Simulation summary

Nb<sub>4</sub>VC<sub>2</sub>N<sub>3</sub> in #187
functional: PBEsol
unit cell volume: 104.6 Å³
number of atoms in the cell: 10

Ca<sub>2</sub>BiSbO<sub>6</sub> in #148
functional: SCAN+rVV10
unit cell volume (hexagonal axes): 420.1 Å³
number of formula units Z: 3

Cs<sub>2</sub>Cd<sub>2</sub>SnTe<sub>4</sub> in #12
functional: MS0
unit cell volume: 699.4 Å³
number of formula units Z: 2

Sn<sub>3</sub>GeTe<sub>4</sub> in #160
functional: r2SCAN
unit cell volume (hexagonal axes): 757.7 Å³
number of formula units Z: 3

ordered Al<sub>2</sub>S<sub>1.5</sub>Se<sub>1.5</sub> in #10
functional: PBE+D3(BJ)
unit cell volume (10 atoms): 197.8 Å³
volume per atom: 19.78 Å³

CaIr<sub>2</sub>As<sub>2</sub> in #129
functional: r2SCAN+rVV10
unit cell volume (10 atoms): 178.2 Å³
volume per atom: 17.82 Å³

TiN
functional: r2SCAN
unit cell volume (8 atoms): 75.82 Å³

MnCoPt6 in P4/mmm
functional: MACE-MPA-0 (machine-learned potential)
unit cell volume (Z = 1): 119.8 Å³

HfTiSi<sub>2</sub> in #11
functional: PBE
unit cell volume: 128.9 Å³
number of formula units Z: 2

Rh<sub>3</sub>ReAs<sub>4</sub> in #6
functional: HSE06
unit cell volume: 122.6 Å³
number of formula units Z: 1
volume per atom: 15.32 Å³

ZnB12O14(OH)10 in #14
functional: PBE
unit cell volume: 876.1 Å³
number of atoms in the cell: 94

PdMn<sub>8</sub> in #139
functional: r2SCAN
unit cell volume: 197.7 Å³
number of formula units Z: 2

Na<sub>3</sub>Ag<sub>2</sub>AuC<sub>6</sub> in #12
functional: r2SCAN
unit cell volume (24 atoms): 437.6 Å³

Zn<sub>3</sub>STe<sub>2</sub> in #44
functional: HISS
unit cell volume: 302.8 Å³
number of atoms in the cell: 12

Hf<sub>2</sub>SeSCl<sub>4</sub> in #123
functional: PBE
unit cell volume (Z = 2): 509.5 Å³

InGaNAs in #160
functional: PET-OMat-S (machine-learned potential)
unit cell volume (hexagonal axes, Z = 6): 472.1 Å³